DFT results

[r²SCAN+rVV10 shifted to the HSE06 gap] PtSe2Br2 [C2/m]: theoretical excess of the optical onset over the energy gap = 0.18 eV, energy at which direct absorption first reaches 10 per micrometre = 1.72 eV, direct optical absorption coefficient α at λ = 589 nm = 27 per μm, limiting efficiency of a 0.5-micrometre-thick solar cell based on the direct absorption spectrum = 26.9 %
[r²SCAN+rVV10 shifted to the HSE06 gap] monoclinic USc₂K₃Se₆ [C2/m]: theoretical excess of the optical onset over the energy gap = 0.02 eV, energy at which direct absorption first reaches 10 per micrometre = 1.31 eV, direct optical absorption coefficient α at λ = 589 nm = 3.1 per μm, limiting efficiency of a 0.5-micrometre-thick solar cell based on the direct absorption spectrum = 29.4 %
[r²SCAN+U shifted to the HSE06 gap] orthorhombic NiP₃O₉ [Pbcm]: theoretical excess of the optical onset over the energy gap = 0.06 eV, energy at which direct absorption first reaches 10 per micrometre = 2.89 eV, direct optical absorption coefficient α at λ = 589 nm = 0.00 per μm, limiting efficiency of a 0.5-micrometre-thick solar cell based on the direct absorption spectrum = 9.2 %
[r²SCAN+rVV10 shifted to the HSE06 gap] rhombohedral RbBrCl₂ [R-3m]: theoretical excess of the optical onset over the energy gap = 0.32 eV, direct optical absorption coefficient α at λ = 589 nm = 0.00 per μm, limiting efficiency of a 0.5-micrometre-thick solar cell based on the direct absorption spectrum = 0.2 %
[r²SCAN+rVV10 shifted to the HSE06 gap] Sr8AuBi5 [I-4]: theoretical excess of the optical onset over the energy gap = 0.17 eV, energy at which direct absorption first reaches 10 per micrometre = 1.25 eV, direct optical absorption coefficient α at λ = 589 nm = 32 per μm, limiting efficiency of a 0.5-micrometre-thick solar cell based on the direct absorption spectrum = 27.0 %
[r²SCAN+rVV10 shifted to the HSE06 gap] Rb3Mg2USe6 [C2/m]: theoretical excess of the optical onset over the energy gap = 0.26 eV, energy at which direct absorption first reaches 10 per micrometre = 2.80 eV, direct optical absorption coefficient α at λ = 589 nm = 0.00 per μm, limiting efficiency of a 0.5-micrometre-thick solar cell based on the direct absorption spectrum = 11.4 %
[r²SCAN+rVV10 shifted to the HSE06 gap] monoclinic Bi₃SnK₅ [P2₁/c]: theoretical excess of the optical onset over the energy gap = 0.20 eV, energy at which direct absorption first reaches 10 per micrometre = 1.26 eV, direct optical absorption coefficient α at λ = 589 nm = 26 per μm, limiting efficiency of a 0.5-micrometre-thick solar cell based on the direct absorption spectrum = 11.7 %
[r²SCAN shifted to the HSE06 gap] orthorhombic VCuS₃ [Pnma]: theoretical excess of the optical onset over the energy gap = 0.12 eV, energy at which direct absorption first reaches 10 per micrometre = 1.03 eV, direct optical absorption coefficient α at λ = 589 nm = 34 per μm, limiting efficiency of a 0.5-micrometre-thick solar cell based on the direct absorption spectrum = 22.1 %
[r²SCAN+rVV10 shifted to the HSE06 gap] Na2CeSbSe4 [P2/m]: theoretical excess of the optical onset over the energy gap = 0.73 eV, energy at which direct absorption first reaches 10 per micrometre = 3.68 eV, direct optical absorption coefficient α at λ = 589 nm = 0.48 per μm, limiting efficiency of a 0.5-micrometre-thick solar cell based on the direct absorption spectrum = 9.0 %
[r²SCAN+rVV10 shifted to the HSE06 gap] orthorhombic Cu₂K₄SbAs [Amm2]: theoretical excess of the optical onset over the energy gap = 0.50 eV, energy at which direct absorption first reaches 10 per micrometre = 2.62 eV, direct optical absorption coefficient α at λ = 589 nm = 0.55 per μm, limiting efficiency of a 0.5-micrometre-thick solar cell based on the direct absorption spectrum = 15.8 %
[r²SCAN+rVV10 shifted to the HSE06 gap] Sn3S2Cl2 [C2/m]: theoretical excess of the optical onset over the energy gap = 0.65 eV, energy at which direct absorption first reaches 10 per micrometre = 2.44 eV, direct optical absorption coefficient α at λ = 589 nm = 2.3 per μm, limiting efficiency of a 0.5-micrometre-thick solar cell based on the direct absorption spectrum = 15.2 %
[r²SCAN+rVV10 shifted to the HSE06 gap] FrRb2Au3P2 [R-3m]: theoretical excess of the optical onset over the energy gap = 0.36 eV, energy at which direct absorption first reaches 10 per micrometre = 2.45 eV, direct optical absorption coefficient α at λ = 589 nm = 0.78 per μm, limiting efficiency of a 0.5-micrometre-thick solar cell based on the direct absorption spectrum = 20.7 %
[r²SCAN shifted to the HSE06 gap] Ba2TaO3N [Immm]: theoretical excess of the optical onset over the energy gap = 0.02 eV, energy at which direct absorption first reaches 10 per micrometre = 3.57 eV, direct optical absorption coefficient α at λ = 589 nm = 1.5 per μm, limiting efficiency of a 0.5-micrometre-thick solar cell based on the direct absorption spectrum = 20.2 %
[r²SCAN shifted to the HSE06 gap with spin–orbit coupling] tetragonal PtCs₄S [P4/mmm]: theoretical excess of the optical onset over the energy gap = 0.41 eV, energy at which direct absorption first reaches 10 per micrometre = 2.97 eV, direct optical absorption coefficient α at λ = 589 nm = 1.2 per μm, limiting efficiency of a 0.5-micrometre-thick solar cell based on the direct absorption spectrum = 17.2 %
[r²SCAN+rVV10 shifted to the HSE06 gap] K2Ni3Te4 [Fmmm]: theoretical excess of the optical onset over the energy gap = 0.66 eV, energy at which direct absorption first reaches 10 per micrometre = 1.96 eV, direct optical absorption coefficient α at λ = 589 nm = 17 per μm, limiting efficiency of a 0.5-micrometre-thick solar cell based on the direct absorption spectrum = 16.2 %
[r²SCAN+rVV10 shifted to the HSE06 gap] monoclinic Ba₄AsTe₂Cl [P2/m]: theoretical excess of the optical onset over the energy gap = 0.09 eV, energy at which direct absorption first reaches 10 per micrometre = 2.38 eV, direct optical absorption coefficient α at λ = 589 nm = 7.5 per μm, limiting efficiency of a 0.5-micrometre-thick solar cell based on the direct absorption spectrum = 29.5 %
[r²SCAN+rVV10 shifted to the HSE06 gap] Tl3CeDy2S6 [C2/m] (remark: 4f levels left out): theoretical excess of the optical onset over the energy gap = 0.56 eV, energy at which direct absorption first reaches 10 per micrometre = 4.75 eV, direct optical absorption coefficient α at λ = 589 nm = 0.00 per μm, limiting efficiency of a 0.5-micrometre-thick solar cell based on the direct absorption spectrum = 5.1 %
[r²SCAN+rVV10 shifted to the HSE06 gap] tetragonal Bi₂Mg₂KRb [P4mm]: theoretical excess of the optical onset over the energy gap = 0.12 eV, energy at which direct absorption first reaches 10 per micrometre = 2.23 eV, direct optical absorption coefficient α at λ = 589 nm = 7.5 per μm, limiting efficiency of a 0.5-micrometre-thick solar cell based on the direct absorption spectrum = 26.9 %
[r²SCAN shifted to the HSE06 gap] Al2AsP [I-42d]: theoretical excess of the optical onset over the energy gap = 1.42 eV, energy at which direct absorption first reaches 10 per micrometre = 4.03 eV, direct optical absorption coefficient α at λ = 589 nm = 0.00 per μm, limiting efficiency of a 0.5-micrometre-thick solar cell based on the direct absorption spectrum = 0.9 %
[r²SCAN+rVV10 shifted to the HSE06 gap] Y2CuInTe4 [Cmcm]: theoretical excess of the optical onset over the energy gap = 0.45 eV, energy at which direct absorption first reaches 10 per micrometre = 2.33 eV, direct optical absorption coefficient α at λ = 589 nm = 3.9 per μm, limiting efficiency of a 0.5-micrometre-thick solar cell based on the direct absorption spectrum = 16.6 %
[r²SCAN+rVV10 shifted to the HSE06 gap] orthorhombic SnNa₂Cs₃P₃ [Cmce]: theoretical excess of the optical onset over the energy gap = 0.16 eV, energy at which direct absorption first reaches 10 per micrometre = 2.56 eV, direct optical absorption coefficient α at λ = 589 nm = 0.95 per μm, limiting efficiency of a 0.5-micrometre-thick solar cell based on the direct absorption spectrum = 18.9 %
[r²SCAN+U shifted to the HSE06 gap] triclinic Co₂AgF₆ [P-1]: theoretical excess of the optical onset over the energy gap = 0.07 eV, energy at which direct absorption first reaches 10 per micrometre = 0.85 eV, direct optical absorption coefficient α at λ = 589 nm = 19 per μm, limiting efficiency of a 0.5-micrometre-thick solar cell based on the direct absorption spectrum = 23.6 %
[r²SCAN+rVV10 shifted to the HSE06 gap] monoclinic Mg₃AsP [P2₁/m]: theoretical excess of the optical onset over the energy gap = 0.43 eV, energy at which direct absorption first reaches 10 per micrometre = 3.34 eV, direct optical absorption coefficient α at λ = 589 nm = 0.00 per μm, limiting efficiency of a 0.5-micrometre-thick solar cell based on the direct absorption spectrum = 10.2 %
[r²SCAN+rVV10 shifted to the HSE06 gap] monoclinic TiInMnTe₃ [P2₁/m]: theoretical excess of the optical onset over the energy gap = 0.08 eV, energy at which direct absorption first reaches 10 per micrometre = 1.29 eV, direct optical absorption coefficient α at λ = 589 nm = 30 per μm, limiting efficiency of a 0.5-micrometre-thick solar cell based on the direct absorption spectrum = 24.0 %
[r²SCAN+rVV10 shifted to the HSE06 gap] SnSiO3 [R-3]: theoretical excess of the optical onset over the energy gap = 1.56 eV, energy at which direct absorption first reaches 10 per micrometre = 3.99 eV, direct optical absorption coefficient α at λ = 589 nm = 0.00 per μm, limiting efficiency of a 0.5-micrometre-thick solar cell based on the direct absorption spectrum = 0.0 %
[r²SCAN shifted to the HSE06 gap] trigonal Cu₂CaS₂ [P-3m1]: theoretical excess of the optical onset over the energy gap = 0.09 eV, energy at which direct absorption first reaches 10 per micrometre = 3.45 eV, direct optical absorption coefficient α at λ = 589 nm = 0.00 per μm, limiting efficiency of a 0.5-micrometre-thick solar cell based on the direct absorption spectrum = 11.9 %
[r²SCAN+rVV10 shifted to the HSE06 gap] orthorhombic CrSI [Pmmn]: theoretical excess of the optical onset over the energy gap = 0.20 eV, energy at which direct absorption first reaches 10 per micrometre = 1.77 eV, direct optical absorption coefficient α at λ = 589 nm = 10 per μm, limiting efficiency of a 0.5-micrometre-thick solar cell based on the direct absorption spectrum = 26.0 %
[r²SCAN+U shifted to the HSE06 gap] trigonal Nb₄Mn₆MgO₁₈ [P3]: theoretical excess of the optical onset over the energy gap = 0.47 eV, energy at which direct absorption first reaches 10 per micrometre = 3.27 eV, direct optical absorption coefficient α at λ = 589 nm = 2.5 per μm, limiting efficiency of a 0.5-micrometre-thick solar cell based on the direct absorption spectrum = 20.4 %
[r²SCAN+U shifted to the HSE06 gap] orthorhombic CoNi₂NaF₈ [Cmmm]: theoretical excess of the optical onset over the energy gap = 0.25 eV, energy at which direct absorption first reaches 10 per micrometre = 4.21 eV, direct optical absorption coefficient α at λ = 589 nm = 0.00 per μm, limiting efficiency of a 0.5-micrometre-thick solar cell based on the direct absorption spectrum = 5.4 %
[r²SCAN shifted to the HSE06 gap] CsKAu2 [Amm2]: theoretical excess of the optical onset over the energy gap = 0.09 eV, energy at which direct absorption first reaches 10 per micrometre = 1.24 eV, direct optical absorption coefficient α at λ = 589 nm = 29 per μm, limiting efficiency of a 0.5-micrometre-thick solar cell based on the direct absorption spectrum = 2.2 %
[r²SCAN+rVV10 shifted to the HSE06 gap] monoclinic CsSBr₂ [C2]: theoretical excess of the optical onset over the energy gap = 0.00 eV, energy at which direct absorption first reaches 10 per micrometre = 2.98 eV, direct optical absorption coefficient α at λ = 589 nm = 0.00 per μm, limiting efficiency of a 0.5-micrometre-thick solar cell based on the direct absorption spectrum = 5.7 %
[r²SCAN+rVV10 shifted to the HSE06 gap] TlMnSbS3 [P21/m]: theoretical excess of the optical onset over the energy gap = 0.19 eV, energy at which direct absorption first reaches 10 per micrometre = 2.75 eV, direct optical absorption coefficient α at λ = 589 nm = 0.61 per μm, limiting efficiency of a 0.5-micrometre-thick solar cell based on the direct absorption spectrum = 18.5 %